## AgZn2InTe4 (I-42m)
r²SCAN+rVV10 and r²SCAN results
elastic stiffness C11: 63.5 GPa
elastic stiffness C12: 40.4 GPa
elastic stiffness C13: 41.2 GPa
elastic stiffness C33: 64.7 GPa
elastic stiffness C44: 25.0 GPa
elastic stiffness C66: 25.3 GPa

## tetragonal Al8PtY2 (P4/mmm)
DFT (r2SCAN) results
elastic stiffness C11: 202 GPa
elastic stiffness C12: 29.7 GPa
elastic stiffness C13: 47.6 GPa
elastic stiffness C33: 188 GPa
elastic stiffness C44: 67.7 GPa
elastic stiffness C66: 58.3 GPa

## orthorhombic ZnSrOS (Cmc2_1)
DFT (r2SCAN) results
elastic stiffness C44: 27.1 GPa
elastic stiffness C55: 22.4 GPa
elastic stiffness C66: 43.2 GPa

## monoclinic Pt4PdLa7 (Cm)
DFT (r2SCAN) results
elastic stiffness C44: 4.9 GPa
elastic stiffness C55: 14.3 GPa
elastic stiffness C66: 23.9 GPa
elastic stiffness C15: -3.5 GPa
elastic stiffness C25: 1.0 GPa
elastic stiffness C35: 4.2 GPa

## rhombohedral ZnMnC2O6 (R-3)
r²SCAN+U results
elastic stiffness C15: -5.4 GPa

## trigonal VMnLiF6 (P321)
r²SCAN+U results
elastic stiffness C11: 123 GPa
elastic stiffness C12: 59.1 GPa
elastic stiffness C13: 68.5 GPa
elastic stiffness C33: 120 GPa
elastic stiffness C44: 50.6 GPa
elastic stiffness C14: -6.1 GPa

## perovskite HfBaS3
DFT (r2SCAN) results
elastic stiffness C44: 39.3 GPa
elastic stiffness C55: 45.6 GPa
elastic stiffness C66: 40.9 GPa

## rhombohedral Mg8LaSr3 (R3m)
DFT (r2SCAN) results
elastic stiffness C11: 57.4 GPa
elastic stiffness C12: 17.8 GPa
elastic stiffness C13: 14.2 GPa
elastic stiffness C33: 60.0 GPa
elastic stiffness C44: 17.8 GPa
elastic stiffness C14: -4.1 GPa

## NaRuH2Cl8 (C2/m)
r²SCAN+rVV10 results
elastic stiffness C11: 18.5 GPa
elastic stiffness C12: 10.4 GPa
elastic stiffness C13: 6.8 GPa
elastic stiffness C22: 14.8 GPa
elastic stiffness C23: 6.0 GPa
elastic stiffness C33: 32.8 GPa

## Sn3Ge (P-4m2)
DFT (r2SCAN) results
elastic stiffness C11: 90.4 GPa
elastic stiffness C12: 18.4 GPa
elastic stiffness C13: 33.8 GPa
elastic stiffness C33: 76.6 GPa
elastic stiffness C44: 36.6 GPa
elastic stiffness C66: 21.0 GPa

## monoclinic Ga2AgCa8 (C2/m)
DFT (r2SCAN) results
elastic stiffness C44: 25.2 GPa
elastic stiffness C55: 9.8 GPa
elastic stiffness C66: 23.2 GPa
elastic stiffness C15: -4.0 GPa
elastic stiffness C25: -0.1 GPa
elastic stiffness C35: -1.7 GPa

## triclinic NiY6Br10 (P-1)
r²SCAN+rVV10 results
elastic stiffness C44: 14.4 GPa
elastic stiffness C55: 13.3 GPa
elastic stiffness C66: 13.9 GPa
elastic stiffness C14: 0.8 GPa
elastic stiffness C15: 0.3 GPa
elastic stiffness C16: -0.8 GPa

## monoclinic Zn2CuY8 (C2/m)
DFT (r2SCAN) results
elastic stiffness C11: 82.9 GPa
elastic stiffness C12: 34.1 GPa
elastic stiffness C13: 37.0 GPa
elastic stiffness C22: 83.4 GPa
elastic stiffness C23: 35.6 GPa
elastic stiffness C33: 77.8 GPa

## monoclinic VCu3Ba2S6 (C2/c)
DFT (r2SCAN) results
elastic stiffness C44: 18.8 GPa
elastic stiffness C55: 16.6 GPa
elastic stiffness C66: 19.5 GPa
elastic stiffness C15: -10.3 GPa
elastic stiffness C25: -5.1 GPa
elastic stiffness C35: -10.7 GPa

## Rb2C2O4 (Pbam)
DFT (r2SCAN) results
elastic stiffness C44: 5.8 GPa
elastic stiffness C55: 4.3 GPa
elastic stiffness C66: 21.3 GPa

## tetragonal Sn3Ir4MgSr2 (P-4m2)
DFT (r2SCAN) results
elastic stiffness C11: 159 GPa
elastic stiffness C12: 66.1 GPa
elastic stiffness C13: 96.1 GPa
elastic stiffness C33: 164 GPa
elastic stiffness C44: 36.4 GPa
elastic stiffness C66: 46.2 GPa

## monoclinic AuPd2AgO4 (P2/m)
DFT (r2SCAN) results
elastic stiffness C11: 229 GPa
elastic stiffness C12: 108 GPa
elastic stiffness C13: 134 GPa
elastic stiffness C22: 239 GPa
elastic stiffness C23: 108 GPa
elastic stiffness C33: 201 GPa

## triclinic C20H36Sn2 (P-1)
r²SCAN+rVV10 results
elastic stiffness C11: 20.6 GPa
elastic stiffness C12: 7.2 GPa
elastic stiffness C13: 6.6 GPa
elastic stiffness C22: 17.2 GPa
elastic stiffness C23: 6.3 GPa
elastic stiffness C33: 18.6 GPa

## SrLaGa3O7 (Cmm2)
DFT (r2SCAN) results
elastic stiffness C44: 35.5 GPa
elastic stiffness C55: 40.1 GPa
elastic stiffness C66: 45.3 GPa

## cubic Mn4AgS8 (F-43m)
DFT (r2SCAN) results
elastic stiffness C11: 83.6 GPa
elastic stiffness C12: 51.3 GPa
elastic stiffness C44: 31.1 GPa

## orthorhombic PtCuS2 (Pmna)
DFT (r2SCAN) results
elastic stiffness C11: 251 GPa
elastic stiffness C12: 86.6 GPa
elastic stiffness C13: 94.6 GPa
elastic stiffness C22: 102 GPa
elastic stiffness C23: 92.0 GPa
elastic stiffness C33: 118 GPa

## tetragonal Al2ZnRh4Fe (P4/mmm)
DFT (r2SCAN) results
elastic stiffness C11: 366 GPa
elastic stiffness C12: 124 GPa
elastic stiffness C13: 149 GPa
elastic stiffness C33: 338 GPa
elastic stiffness C44: 123 GPa
elastic stiffness C66: 93.8 GPa

## orthorhombic Li2O (Pnma)
DFT (r2SCAN) results
elastic stiffness C44: 20.6 GPa
elastic stiffness C55: 51.1 GPa
elastic stiffness C66: 66.9 GPa

## monoclinic PtCoPr2O6 (P2_1/c)
r²SCAN+U results
elastic stiffness C11: 233 GPa
elastic stiffness C12: 155 GPa
elastic stiffness C13: 137 GPa
elastic stiffness C22: 214 GPa
elastic stiffness C23: 147 GPa
elastic stiffness C33: 259 GPa

## RbLaO2 (R-3m)
DFT (r2SCAN) results
elastic stiffness C11: 156 GPa
elastic stiffness C12: 56.4 GPa
elastic stiffness C13: 33.4 GPa
elastic stiffness C33: 103 GPa
elastic stiffness C44: 24.3 GPa
elastic stiffness C14: 1.8 GPa

## triclinic Ba3SrC8O16 (P1)
DFT (r2SCAN) results
elastic stiffness C45: -1.0 GPa
elastic stiffness C46: -1.0 GPa
elastic stiffness C56: -11.3 GPa

## orthorhombic Al4NiMg (Pmma)
DFT (r2SCAN) results
elastic stiffness C44: 52.6 GPa
elastic stiffness C55: 58.1 GPa
elastic stiffness C66: 77.7 GPa

## Y4RhAl3 (Pmm2)
DFT (r2SCAN) results
elastic stiffness C11: 67.0 GPa
elastic stiffness C12: 53.9 GPa
elastic stiffness C13: 56.4 GPa
elastic stiffness C22: 115 GPa
elastic stiffness C23: 50.6 GPa
elastic stiffness C33: 119 GPa

## monoclinic Al11RuY (C2/m)
DFT (r2SCAN) results
elastic stiffness C46: -9.9 GPa

## monoclinic Mo2YCsO8 (P2/c)
DFT (r2SCAN) results
elastic stiffness C44: 19.1 GPa
elastic stiffness C55: 8.7 GPa
elastic stiffness C66: 12.2 GPa
elastic stiffness C15: 5.4 GPa
elastic stiffness C25: 2.1 GPa
elastic stiffness C35: -2.9 GPa

## trigonal Ag5CaSbO6 (P-31c)
DFT (r2SCAN) results
elastic stiffness C11: 145 GPa
elastic stiffness C12: 95.1 GPa
elastic stiffness C13: 76.8 GPa
elastic stiffness C33: 242 GPa
elastic stiffness C44: 15.2 GPa
elastic stiffness C15: 1.2 GPa

## tetragonal RuMo4Nb5 (P4/mmm)
DFT (r2SCAN) results
elastic stiffness C11: 406 GPa
elastic stiffness C12: 147 GPa
elastic stiffness C13: 139 GPa
elastic stiffness C33: 406 GPa
elastic stiffness C44: 61.2 GPa
elastic stiffness C66: 67.4 GPa